compound & symmetry & method & unit cell volume (8 atoms) [Å³] & volume per atom [Å³] \\
\hline
YCoBN & P4/nmm & GGA-PBEsol & 87.94 & 10.99 \\